CaCuP4O12 (C2/c, No. 15) / DFT-r2SCAN / highest phonon frequency: 1340 cm-1 / highest longitudinal phonon frequency at gamma: 1338 cm-1 / mean phonon frequency: 515 cm-1 / Debye temperature of the mean phonon frequency: 989 K / widest phonon gap: 99 cm-1 / zero point energy: 95.9 meV/atom
FeSbSe (P21/c), +1.2% biaxial strain in the (001) plane / DFT-r2SCAN / volume: 18.3 Å³/atom
Sr4Nb2O9 (P63/m), electrons / r²SCAN + spin-orbit coupling / Seebeck coefficient at 600 K (doping 1e+18 per cm³): -726 μV/K / Seebeck coefficient at 600 K (doping 1e+19 per cm³): -528 μV/K / Seebeck coefficient at 600 K (doping 1e+20 per cm³): -332 μV/K / Seebeck coefficient at 600 K (doping 1e+21 per cm³): -147 μV/K
K4ZnMnV4O14 (P-4, No. 81) / Slack's formula on r²SCAN+U's elastic constants / lattice thermal conductivity at 300 K by Slack's formula: 0.9 W/(m K)
TaTiSi2As2 (P4mm, No. 99) / optB88-vdW / theoretical band gap: 0.00 eV
Bi2InS4F (C2/m, No. 12), holes / r²SCAN + spin-orbit coupling / Seebeck coefficient at 900 K (doping 1e+18 per cm³): 806 μV/K / Seebeck coefficient at 900 K (doping 1e+19 per cm³): 608 μV/K / Seebeck coefficient at 900 K (doping 1e+20 per cm³): 410 μV/K / Seebeck coefficient at 900 K (doping 1e+21 per cm³): 218 μV/K
NaBeP (P4/nmm, No. 129), (100) face, slab thickness = 5.6 Å / PET-OMat-S (machine-learned potential) / surface energy: 0.54 J/m2
Ce4MgTi3O12 (P-1, No. 2) / r²SCAN+U / electron density of states mass: 3.5 m_e / effective density of conduction states at 300 K: 1.6e+20 per cm³ / distance to the next conduction band of its spin: 0.05 eV / distance to the conduction bottom of the other spin: 0.16 eV / hole mass: 7.4 m_e / hole density of states mass: 5.7 m_e
orthorhombic SmCrO3 / r²SCAN+U / mean Bader basin volume (Sm): 14.5 Å³ / mean Bader basin volume (Cr): 7.4 Å³ / mean Bader basin volume (O): 11.6 Å³
Bi4PdO7 (C2/m, No. 12) / r²SCAN shifted to the HSE06 gap / refractive index at long wavelengths: 2.61 / electronic permittivity: 6.82 / refractive index at 589 nm: 2.80 / birefringence at long wavelengths: 0.247 / birefringence at 589 nm: 0.384 / onset of direct absorption at 1 per μm: 2.56 eV
double perovskite Ca2CrSbO6 / r²SCAN+U and HSE06 / highest polar longitudinal frequency: 766 cm-1
Sr7Ru6O21 (R3, No. 146), (01-12) face, terminated by O (out of SrO2) over Ru / DFT-r2SCAN / work function: 4.30 eV